Computed values

When AsIn4PSb2 (space group No. 8) (strained +1.2% in shear between [010] and [100]) is calculated with PET-OMat-S (machine-learned potential), the min. optical phonon freq. at Γ (imag. as negative) is 33.72 cm^-1.

We ran MACE-MPA-0 (machine-learned potential) on Al3Ca2 (space group No. 71) and found that its min. optical phonon freq. at Γ (imag. as negative) is 100.2 cm^-1.

When CaSn2 (space group P-3m1) (+4.5% uniaxial strain along [11-20]) is calculated with DFT-LDA, the min. optical phonon freq. at Γ (imag. as negative) is 137.2 cm^-1.

When Pt7V6 (space group No. 166) is calculated with GGA-PBEsol, the min. optical phonon freq. at Γ (imag. as negative) is -50.25 cm^-1.

We ran rev-vdW-DF2 on Al8HgPt3 (space group No. 221) and found that its min. optical phonon freq. at Γ (imag. as negative) is 87.01 cm^-1.

We ran r²SCAN on MgCd4S2Se3 (space group R3m) and found that its min. optical phonon freq. at Γ (imag. as negative) is 25.46 cm^-1, its average electronic part of the relative permittivity is 5.655 and its direction-averaged n(0) is 2.378.

We ran GGA-PBEsol on Mg4Al3GaAs4O4 (space group P1) and found that its min. optical phonon freq. at Γ (imag. as negative) is 70.28 cm^-1.

We ran MACE-MPA-0 (machine-learned potential) on ThCr2Si2-type Co2Si2Sr (space group No. 139) (+1% biaxial (001) strain at constant perpendicular cell length) and found that its min. optical phonon freq. at Γ (imag. as negative) is 138.3 cm^-1.

We ran GGA-PBEsol on Be2HgS4Zn (space group No. 111) (+1% biaxial (001) strain at constant perpendicular cell length) and found that its min. optical phonon freq. at Γ (imag. as negative) is 65.24 cm^-1, its average electronic part of the relative permittivity is 6.584, its direction-averaged n(0) is 2.566 and its optical birefringence (extraordinary minus ordinary) is 0.053.

We ran PET-OMat-S+D3(BJ) (machine-learned potential) on InAl5P6 (space group C222) and found that its min. optical phonon freq. at Γ (imag. as negative) is 84.17 cm^-1, its average κ_L at room temperature is 25.47 W/(m·K) and its directionally averaged lattice thermal conductivity at room temperature without isotope scattering is 25.52 W/(m·K).

We ran r²SCAN on Zn5S4Te (space group R3m) (at 1.5 GPa) and found that its min. optical phonon freq. at Γ (imag. as negative) is 36.94 cm^-1.

We ran GGA-PBEsol on Al7As5PSb (space group No. 160) and found that its min. optical phonon freq. at Γ (imag. as negative) is 36.14 cm^-1.

We ran r²SCAN+D3(BJ) on PtS6SnZr (space group No. 156) (strained +1.5% in shear between [1-100] and [0001]) and found that its min. optical phonon freq. at Γ (imag. as negative) is 22.46 cm^-1.

We ran PET-OMat-S (machine-learned potential) on CsNbRb2Se3Te (space group No. 8) and found that its min. optical phonon freq. at Γ (imag. as negative) is 32.58 cm^-1.

We ran EAM (force field) on AgCo2Ni (space group No. 99) and found that its min. optical phonon freq. at Γ (imag. as negative) is 97.84 cm^-1.

We ran PET-OMAD-S (machine-learned potential) on InSc2Zr (space group No. 123) (ε_biax = +2% in the (001) plane) (remark: doubtful: it relaxed to a cell whose proportions differ from the given one's by over 8%) and found that its min. optical phonon freq. at Γ (imag. as negative) is 97.80 cm^-1.

When Na2PdS2 (space group Cmc21) is calculated with GGA-PBEsol, the min. optical phonon freq. at Γ (imag. as negative) is 32.56 cm^-1, the average electronic part of the relative permittivity is 6.921 and the direction-averaged n(0) is 2.631.

We ran r²SCAN on H6IrY (space group No. 166) and found that its min. optical phonon freq. at Γ (imag. as negative) is 60.85 cm^-1.

We ran PET-OMat-S (machine-learned potential) on Mg6CuZn (space group I4/mmm) and found that its min. optical phonon freq. at Γ (imag. as negative) is 57.44 cm^-1.

When chalcopyrite CuInSe2 (space group No. 122) is calculated with PET-OMat-S (machine-learned potential), the min. optical phonon freq. at Γ (imag. as negative) is 53.91 cm^-1.

We ran GGA-PBEsol on BaCa4Cd (space group No. 123) (ε_biax = -1.5% in the (001) plane) and found that its min. optical phonon freq. at Γ (imag. as negative) is 35.61 cm^-1.

When InGaSe2Te (space group Cm) (-2.25% biaxial strain in the (001) plane, other dimensions held) is calculated with optPBE-vdW, the min. optical phonon freq. at Γ (imag. as negative) is 11.32 cm^-1.

We ran r²SCAN on MgO3Sn (space group No. 12) and found that its min. optical phonon freq. at Γ (imag. as negative) is 89.91 cm^-1.

We ran GGA-PBEsol on Ag2V3 (space group No. 139) and found that its min. optical phonon freq. at Γ (imag. as negative) is 101.9 cm^-1.

When AgZnInS3 (space group Cm) is calculated with GGA-PBEsol, the min. optical phonon freq. at Γ (imag. as negative) is 40.03 cm^-1.

When Hf2N2Ti (space group No. 166) is calculated with GGA-PBEsol, the min. optical phonon freq. at Γ (imag. as negative) is 82.88 cm^-1, the basal-plane resistivity due to electron-phonon scattering at room temperature is 88.05 micro-ohm cm, the c-axis ρ_e-ph at room temperature is 54.09 micro-ohm cm, the electron-phonon mass enhancement parameter λ is 0.351 and the electron mean free path (EMFP) at room temperature is 3.810 nm.

When B2O4Zn (space group No. 66) is calculated with r²SCAN, the min. optical phonon freq. at Γ (imag. as negative) is -85.06 cm^-1, the average electronic part of the relative permittivity is 3.317 and the direction-averaged n(0) is 1.821. In the lab, B2O4Zn (phase not stated) shows a refractive index of 1.673 (at 589 nm, greatest principal value).

We ran r²SCAN+D3(BJ)-ATM on Al3InO8Zn2 (space group No. 166) and found that its min. optical phonon freq. at Γ (imag. as negative) is 140.6 cm^-1, its average electronic part of the relative permittivity is 3.479, its direction-averaged n(0) is 1.865 and its optical birefringence (extraordinary minus ordinary) is 0.079.

We ran GGA-PBEsol on CaCuSi2 (space group No. 194) and found that its min. optical phonon freq. at Γ (imag. as negative) is 71.42 cm^-1, its basal-plane resistivity due to electron-phonon scattering at room temperature is 20.74 micro-ohm cm, its c-axis ρ_e-ph at room temperature is 20.86 micro-ohm cm, its electron-phonon mass enhancement parameter λ is 0.394 and its electron mean free path (EMFP) at room temperature is 8.848 nm.

When F6Na3Zn (space group No. 12) is calculated with HSE (remark: doubtful: this method may have relaxed the cell to another structure than the given one), the min. optical phonon freq. at Γ (imag. as negative) is 51.38 cm^-1.

When AgCl2K (space group No. 115) is calculated with PET-MAD-S 1.6 (machine-learned potential) (remark: doubtful), the min. optical phonon freq. at Γ (imag. as negative) is 27.98 cm^-1.

We ran PET-OMat-S (machine-learned potential) on corundum V2O3 (space group R-3c) (+2% biaxial strain in the (11-20) plane, other dimensions held) (remark: doubtful: it relaxed to a cell whose proportions differ from the given one's by over 8%) and found that its min. optical phonon freq. at Γ (imag. as negative) is 194.3 cm^-1.